Computed values

Formula  Symmetry  Method  Result
ordered Nb3In0.75Ga0.25  Pmmm  r²SCAN  nearest neighbours (Nb–Nb) 2.49 Å; nearest neighbours (Nb–Ga) 2.85 Å; nearest neighbours (Nb–In) 2.94 Å
AcO2ScSe  P4mm  r²SCAN  nearest neighbours (Sc–O) 2.12 Å; nearest neighbours (Ac–O) 2.51 Å; nearest neighbours (Sc–Se) 2.62 Å
Sc2I2Cl  C2/m  r2SCAN+rVV10  nearest neighbours (Sc–Cl) 2.48 Å; nearest neighbours (Sc–I) 2.85 Å
Sb2TaTi5  P-4m2  r²SCAN  nearest neighbours (Ti–Ti) 2.58 Å; nearest neighbours (Ti–Ta) 2.62 Å; nearest neighbours (Ti–Sb) 2.90 Å
Al3AmO7Yb  Cmm2  r²SCAN  nearest neighbours (Al–O) 1.73 Å; nearest neighbours (Yb–O) 2.36 Å; nearest neighbours (Am–O) 2.47 Å
As4AuSn5  I4/mmm  r²SCAN  nearest neighbours (Sn–As) 2.84 Å; nearest neighbours (Au–Sn) 2.87 Å
C2H8B2F6LiNO  Cmcm  r2SCAN+rVV10  nearest neighbours (O–H) 0.97 Å; nearest neighbours (C–H) 1.09 Å; nearest neighbours (B–F) 1.39 Å; nearest neighbours (C–N) 1.49 Å; nearest neighbours (Li–F) 1.99 Å
U3O7S  Pm  r2SCAN+U  nearest neighbours (U–O) 2.01 Å; nearest neighbours (U–S) 2.54 Å
CoNaS2  P-3m1  r²SCAN  nearest neighbours (Co–S) 2.29 Å; nearest neighbours (Na–S) 2.83 Å
KZnInCl4  P21/m  r2SCAN+rVV10  nearest neighbours (Zn–Cl) 2.23 Å; nearest neighbours (K–Cl) 3.09 Å; nearest neighbours (In–Cl) 3.10 Å
AlFeHfMn  F-43m  r²SCAN  nearest neighbours (Hf–Fe) 2.68 Å; nearest neighbours (Hf–Mn) 2.68 Å; nearest neighbours (Mn–Al) 2.68 Å
Al2OY4  I4/mmm  r²SCAN  nearest neighbours (Y–O) 2.29 Å; nearest neighbours (Y–Al) 3.12 Å
Ni3O8SbZn2  R-3m  r2SCAN+U  nearest neighbours (Zn–O) 1.96 Å; nearest neighbours (Ni–O) 1.98 Å; nearest neighbours (Sb–O) 1.99 Å
MnRu2V  Fm-3m  r²SCAN  nearest neighbours (Mn–Ru) 2.59 Å; nearest neighbours (V–Ru) 2.59 Å
ordered W0.5Mo0.5Se0.5S1.5  P3m1  r2SCAN+rVV10  nearest neighbours (Mo–S) 2.41 Å; nearest neighbours (W–S) 2.41 Å; nearest neighbours (W–Se) 2.51 Å
Li2Rb2S4Th  C2/m  r2SCAN+rVV10  nearest neighbours (Li–S) 2.44 Å; nearest neighbours (Th–S) 2.78 Å; nearest neighbours (Rb–S) 3.38 Å